First-principles data

| formula | space group | functional | remark | DOS within ~0.2 eV of E_F [states/eV per atom] |
|---|---|---|---|---|
| CsNaHgF6 | P3m1 | mTASK | doubtful: the average over energy may be far from the value at the Fermi level itself, and can even change the other way | 0.986 |